First-principles data

MnWZr10 in P-1 by PET-OMat-S (machine-learned potential) -> unit cell volume 257.2 Å³, number of formula units Z 1, volume per atom 21.43 Å³
CrF6Ga in R-3 by r2SCAN+U -> unit cell volume (hexagonal axes) 278.6 Å³, number of formula units Z 3, volume per atom 11.61 Å³